According to r2SCAN+rVV10, AgV4Te8 (space group R-3m) has a formation energy relative to the convex hull of 123 meV per atom, a cohesive energy of the solid of 3.68 eV atom⁻¹, a density of states at the Fermi energy of 0.36 per eV per atom, a Sommerfeld constant without mass enhancement of 10.9 mJ/(mol K²), a crystallographic density D_x of 6.40 g/cm3 and a spin-orbit-corrected formation energy per atom of -0.377 eV atom⁻¹.

At the r2SCAN level, hexagonal LaMgNi8B2 (space group #191) shows a formation energy relative to the convex hull of 0.0 meV per atom, a cohesive energy of the solid of 4.94 eV atom⁻¹, a density of states at the Fermi energy of 0.27 per eV per atom, a Sommerfeld constant without mass enhancement of 7.6 mJ/(mol K²) and a crystallographic density D_x of 7.50 g/cm3.

At the r2SCAN level, orthorhombic Zr2PtZn (space group #38) shows a formation energy relative to the convex hull of 59 meV per atom, a cohesive energy of the solid of 5.34 eV atom⁻¹, a density of states at the Fermi energy of 0.82 per eV per atom, a Sommerfeld constant without mass enhancement of 7.76 mJ/(mol K²), a crystallographic density D_x of 9.70 g/cm3 and a spin-orbit-corrected formation energy per atom of -0.706 eV atom⁻¹.

At the r2SCAN level, tetragonal Ir2HfAl (space group #123) shows a formation energy relative to the convex hull of 40 meV per atom, a cohesive energy of the solid of 7.08 eV atom⁻¹, a density of states at the Fermi energy of 0.33 per eV per atom, a Sommerfeld constant without mass enhancement of 3.16 mJ/(mol K²), a crystallographic density D_x of 15.98 g/cm3 and a spin-orbit-corrected formation energy per atom of -1.015 eV atom⁻¹.

According to r2SCAN, monoclinic La2Ce3YN6 (space group #12) has a formation energy relative to the convex hull of 18 meV per atom, a cohesive energy of the solid of 6.06 eV atom⁻¹, a density of states at the Fermi energy of 0.56 per eV per atom, a Sommerfeld constant without mass enhancement of 15.7 mJ/(mol K²) and a crystallographic density D_x of 7.20 g/cm3.

At the r2SCAN level, tetragonal LaRu2Si2N (space group #139) shows a formation energy relative to the convex hull of 5 meV per atom, a cohesive energy of the solid of 6.14 eV atom⁻¹, a density of states at the Fermi energy of 0.22 per eV per atom, a Sommerfeld constant without mass enhancement of 3.12 mJ/(mol K²) and a crystallographic density D_x of 7.10 g/cm3.

At the r2SCAN+rVV10 level, orthorhombic Y7PdSe5 (space group #63) shows a formation energy relative to the convex hull of 13 meV per atom, a cohesive energy of the solid of 5.44 eV atom⁻¹, a density of states at the Fermi energy of 0.44 per eV per atom, a Sommerfeld constant without mass enhancement of 13.4 mJ/(mol K²) and a crystallographic density D_x of 5.83 g/cm3.

According to r2SCAN, orthorhombic Pd5Ga3 (space group #55) has a formation energy relative to the convex hull of 13 meV per atom, a cohesive energy of the solid of 4.26 eV atom⁻¹, a density of states at the Fermi energy of 0.39 per eV per atom, a Sommerfeld constant without mass enhancement of 7.36 mJ/(mol K²) and a crystallographic density D_x of 10.57 g/cm3.

According to r2SCAN, rhombohedral V2GaC (space group #166) has a formation energy relative to the convex hull of 75 meV per atom, a cohesive energy of the solid of 5.46 eV atom⁻¹, a density of states at the Fermi energy of 0.51 per eV per atom, a Sommerfeld constant without mass enhancement of 4.84 mJ/(mol K²) and a crystallographic density D_x of 6.38 g/cm3. In the lab, V2GaC (P63/mmc) shows a density of 6.39 g/cm³ (theoretical density from lattice parameters).

At the r2SCAN level, MoNi5Zn4 (space group P4/mmm) shows a formation energy relative to the convex hull of 11 meV per atom, a cohesive energy of the solid of 3.68 eV atom⁻¹, a density of states at the Fermi energy of 0.42 per eV per atom, a Sommerfeld constant without mass enhancement of 10.0 mJ/(mol K²) and a crystallographic density D_x of 9.14 g/cm3.

At the r2SCAN level, tetragonal Sr8Ca (space group #139) shows a formation energy relative to the convex hull of 10 meV per atom, a cohesive energy of the solid of 1.82 eV atom⁻¹, a density of states at the Fermi energy of 0.74 per eV per atom, a Sommerfeld constant without mass enhancement of 15.66 mJ/(mol K²) and a crystallographic density D_x of 2.47 g/cm3.

According to r2SCAN, MnRu3Al2 (space group Cmmm) has a formation energy relative to the convex hull of 20 meV per atom, a cohesive energy of the solid of 5.43 eV atom⁻¹, a density of states at the Fermi energy of 0.51 per eV per atom, a Sommerfeld constant without mass enhancement of 7.14 mJ/(mol K²) and a crystallographic density D_x of 8.60 g/cm3.

At the r2SCAN level, Y2CoS (space group Cmcm) shows a formation energy relative to the convex hull of 0.0 meV per atom, a cohesive energy of the solid of 5.18 eV atom⁻¹, a density of states at the Fermi energy of 0.30 per eV per atom, a Sommerfeld constant without mass enhancement of 2.88 mJ/(mol K²) and a crystallographic density D_x of 5.22 g/cm3.

At the r2SCAN+rVV10 level, hexagonal niobium(IV) sulfide (NbS2) (space group #194) shows a formation energy relative to the convex hull of 17 meV per atom, a cohesive energy of the solid of 5.52 eV atom⁻¹, a density of states at the Fermi energy of 0.48 per eV per atom, a Sommerfeld constant without mass enhancement of 3.39 mJ/(mol K²) and a crystallographic density D_x of 4.49 g/cm3. In experiments on NbS2 (phase not stated), the cohesive energy is 5.68 eV per atom and the Sommerfeld coefficient is 10.71 mJ/(mol K²). In experiments on NbS2 (rhombohedral, R3m), the density is 4.4 g/cm³ (298 K).

At the r2SCAN level, orthorhombic Sc3RhInGa2Ge2 (space group #38) shows a formation energy relative to the convex hull of 20 meV per atom, a cohesive energy of the solid of 4.49 eV atom⁻¹, a density of states at the Fermi energy of 0.28 per eV per atom, a Sommerfeld constant without mass enhancement of 6.03 mJ/(mol K²) and a crystallographic density D_x of 6.51 g/cm3.

According to r2SCAN+U, K3Cu2FeCl9 (space group C2/m) has a formation energy relative to the convex hull of 37 meV per atom, a density of states at the Fermi energy of 0.09 per eV per atom, a Sommerfeld constant without mass enhancement of 3.1 mJ/(mol K²) and a crystallographic density D_x of 2.91 g/cm3.

According to r2SCAN, rhombohedral FePt2Al4 (space group #166) has a formation energy relative to the convex hull of 3 meV per atom, a cohesive energy of the solid of 5.19 eV atom⁻¹, a density of states at the Fermi energy of 0.22 per eV per atom, a Sommerfeld constant without mass enhancement of 3.64 mJ/(mol K²), a crystallographic density D_x of 8.79 g/cm3 and a spin-orbit-corrected formation energy per atom of -0.840 eV atom⁻¹.

According to r2SCAN, orthorhombic Mg3Ni2In7 (space group #65) has a formation energy relative to the convex hull of 61 meV per atom, a cohesive energy of the solid of 2.71 eV atom⁻¹, a density of states at the Fermi energy of 0.41 per eV per atom, a Sommerfeld constant without mass enhancement of 11.5 mJ/(mol K²) and a crystallographic density D_x of 6.44 g/cm3.

According to r2SCAN, orthorhombic LaPdAl4 (space group #51) has a formation energy relative to the convex hull of 106 meV per atom, a cohesive energy of the solid of 4.30 eV atom⁻¹, a density of states at the Fermi energy of 0.45 per eV per atom, a Sommerfeld constant without mass enhancement of 6.36 mJ/(mol K²) and a crystallographic density D_x of 5.03 g/cm3.

At the r2SCAN+rVV10 level, Mg3InBi (space group Cmcm) shows a formation energy relative to the convex hull of 82 meV per atom, a cohesive energy of the solid of 2.27 eV atom⁻¹, a density of states at the Fermi energy of 0.31 per eV per atom, a Sommerfeld constant without mass enhancement of 3.65 mJ/(mol K²), a crystallographic density D_x of 5.48 g/cm3 and a spin-orbit-corrected formation energy per atom of -0.129 eV atom⁻¹.

At the r2SCAN level, tetragonal Hf2ZrIr (space group #123) shows a formation energy relative to the convex hull of 105 meV per atom, a cohesive energy of the solid of 6.90 eV atom⁻¹, a density of states at the Fermi energy of 0.80 per eV per atom, a Sommerfeld constant without mass enhancement of 7.60 mJ/(mol K²), a crystallographic density D_x of 13.39 g/cm3 and a spin-orbit-corrected formation energy per atom of -0.513 eV atom⁻¹.

At the r2SCAN level, hexagonal GdPdP (space group #194) shows a formation energy relative to the convex hull of 0.0 meV per atom, a cohesive energy of the solid of 5.19 eV atom⁻¹, a density of states at the Fermi energy of 0.28 per eV per atom, a Sommerfeld constant without mass enhancement of 1.95 mJ/(mol K²) and a crystallographic density D_x of 8.50 g/cm3.

At the r2SCAN level, monoclinic Rh7Ga3 (space group #12) shows a formation energy relative to the convex hull of 28 meV per atom, a cohesive energy of the solid of 5.07 eV atom⁻¹, a density of states at the Fermi energy of 0.64 per eV per atom, a Sommerfeld constant without mass enhancement of 15.2 mJ/(mol K²) and a crystallographic density D_x of 11.2 g/cm3.

At the r2SCAN level, orthorhombic Sc6SiTe2 (space group #62) shows a formation energy relative to the convex hull of 0.0 meV per atom, a cohesive energy of the solid of 4.58 eV atom⁻¹, a density of states at the Fermi energy of 0.58 per eV per atom, a Sommerfeld constant without mass enhancement of 12.33 mJ/(mol K²), a crystallographic density D_x of 4.47 g/cm3 and a spin-orbit-corrected formation energy per atom of -0.869 eV atom⁻¹.

According to r2SCAN, tetragonal Zr2Nb2Pd (space group #139) has a formation energy relative to the convex hull of 0.0 meV per atom, a cohesive energy of the solid of 5.97 eV atom⁻¹, a density of states at the Fermi energy of 0.87 per eV per atom, a Sommerfeld constant without mass enhancement of 10.30 mJ/(mol K²) and a crystallographic density D_x of 8.27 g/cm3.

According to r2SCAN, orthorhombic Sr3Zn2Sn2 (space group #71) has a formation energy relative to the convex hull of 15 meV per atom, a cohesive energy of the solid of 2.72 eV atom⁻¹, a density of states at the Fermi energy of 0.38 per eV per atom, a Sommerfeld constant without mass enhancement of 6.23 mJ/(mol K²), a crystallographic density D_x of 4.83 g/cm3 and a spin-orbit-corrected formation energy per atom of -0.602 eV atom⁻¹.

According to r2SCAN+U, orthorhombic ordered Ba0.5Sr3.5CuCo3O12 (space group #38) has a formation energy relative to the convex hull of 98 meV per atom, a density of states at the Fermi energy of 0.35 per eV per atom, a Sommerfeld constant without mass enhancement of 16.6 mJ/(mol K²) and a crystallographic density D_x of 5.89 g/cm3.

According to r2SCAN, hexagonal ScNi3Ga2 (space group #194) has a formation energy relative to the convex hull of 0.0 meV per atom, a cohesive energy of the solid of 4.50 eV atom⁻¹, a density of states at the Fermi energy of 0.45 per eV per atom, a Sommerfeld constant without mass enhancement of 6.36 mJ/(mol K²) and a crystallographic density D_x of 7.45 g/cm3.

At the r2SCAN level, Pd2Ag6Au3 (space group P-1) shows a formation energy relative to the convex hull of 9 meV per atom, a cohesive energy of the solid of 3.34 eV atom⁻¹, a density of states at the Fermi energy of 0.28 per eV per atom, a Sommerfeld constant without mass enhancement of 7.3 mJ/(mol K²), a crystallographic density D_x of 13.01 g/cm3 and a spin-orbit-corrected formation energy per atom of -0.095 eV atom⁻¹.

According to r2SCAN, orthorhombic HfZr2Cu4Si4 (space group #71) has a formation energy relative to the convex hull of 13 meV per atom, a cohesive energy of the solid of 5.31 eV atom⁻¹, a density of states at the Fermi energy of 0.43 per eV per atom, a Sommerfeld constant without mass enhancement of 11.2 mJ/(mol K²), a crystallographic density D_x of 7.45 g/cm3 and a spin-orbit-corrected formation energy per atom of -0.584 eV atom⁻¹.

According to r2SCAN+U, monoclinic NiRhO4 (space group #10) has a formation energy relative to the convex hull of 91 meV per atom, a density of states at the Fermi energy of 0.45 per eV per atom, a Sommerfeld constant without mass enhancement of 6.42 mJ/(mol K²) and a crystallographic density D_x of 6.39 g/cm3.

At the r2SCAN level, monoclinic Ba3Sr2Au3 (space group #8) shows a formation energy relative to the convex hull of 76 meV per atom, a cohesive energy of the solid of 3.06 eV atom⁻¹, a density of states at the Fermi energy of 0.76 per eV per atom, a Sommerfeld constant without mass enhancement of 14.32 mJ/(mol K²), a crystallographic density D_x of 5.40 g/cm3 and a spin-orbit-corrected formation energy per atom of -0.561 eV atom⁻¹.